First-principles data

Within PET-OMat-S (machine-learned potential), Li5Zr2 (space group R-3m) is found to have a cell volume per atom of 19.3 A^3/atom.
LaCoGe (space group I41md) was studied in DFT-r2SCAN, where its maximum local magnetic moment equals 1.58 μB, its saturation magnetic polarisation J$_{s}$ equals 0.00 T, its absolute DOS spin polarization at E$_{F}$ equals 0.0 % and its energy of the lowest non-ferromagnetic order relative to the ferromagnetic state equals -57 meV per magnetic atom.
Within PET-MAD-S 1.6 (machine-learned potential), CdMgS$_{2}$ (space group P$\bar{4}$m2) is found to have an average κ$_{L}$ at 300 K of 11.83 W/(m·K), a phonon thermal conductivity κ$_{ph}$ in the plane normal to c at 300 K of 13.12 W/(m·K), a κ$_{L}$,c(300 K) of 9.253 W/(m·K) and an average κ$_{L}$ at 300 K (isotopically pure) of 12.27 W/(m·K).
Within r²SCAN+rVV10, RbTl2SbF6 (space group Fm-3m) is found to have a magnetization M of 0.00 μB per atom.
Cs3CuO2 (space group P21/m) was studied in DFT-r2SCAN, where its ΔE$_{f}$ equals -1.13 eV per atom.
Within DFT-r2SCAN, CuAg$_{2}$NaF$_{6}$ (space group P2$_{1}$) is found to have a ΔE$_{f}$ of -1.81 eV per atom.
PdLuTe (space group F$\bar{4}$3m) was studied in DFT-r2SCAN, where its magnetization M equals 0.00 μB per atom.
Within r²SCAN+rVV10, V$_{3}$O$_{7}$ (trivanadium heptoxide) (space group P2$_{1}$/m) is found to have a cell volume per atom of 12.2 A^3/atom.
Na2(NO3)Cl (space group P2/c) was studied in DFT-HSE06, where its calculated energy gap equals 5.15 eV.
ZnBa$_{2}$N$_{2}$ (space group I4/mmm) was studied in PET-OMat-S (machine-learned potential), where its ΔE$_{f}$ equals -0.48 eV per atom.
Within DFT-r2SCAN, RuAcGe (space group P4/nmm) is found to have an intrinsic resistivity at 300 K of 50.3 μΩ-cm.
Within BEEF-vdW against the same mixture, ZrBe2H (space group P-6m2) (compare: mixture) is found to have a BEEF-vdW decomposition energy ΔE$_{d}$ (compound minus competing-phase mixture) of 75 meV per atom.